Crystal & Symmetry & Theory & Result \\
\hline
WMoRu3Co3 & Pm & SevenNet-l3i5 (machine-learned potential) & cell volume 105.5 Å³; number of atoms in the cell 8 \\
Ga$_{3}$Al$_{3}$Sb$_{3}$Bi$_{2}$As & Cm, No. 8 & DFT-LDA & cell volume (24 atoms) 666.3 Å³ \\
In$_{4}$SeS$_{3}$ & Pm, No. 6 & r²SCAN & cell volume 205.1 Å³; number of formula units Z 1 \\
CaLaTi2O6 & Fm-3m & PBE+U+SOC & cell volume 485.5 Å³; number of formula units Z 4 \\
Cu3Mo13 & Amm2 & PET-OMAD-S (machine-learned potential) & cell volume 470.6 Å³; number of atoms in the cell 32 \\
LiMgHfNbO$_{6}$ & R3, No. 146 & r²SCAN & cell volume (hexagonal axes, 30 atoms) 330.9 Å³ \\
gamma-P3N5 & Imm2 & r²SCAN & cell volume 148.9 Å³; number of formula units Z 2 \\
InAlO$_{3}$ & R$\bar{3}$, No. 148 & MACE-MPA-0+D3(BJ) (machine-learned potential) & cell volume (hexagonal axes) 318.5 Å³; number of formula units Z 6 \\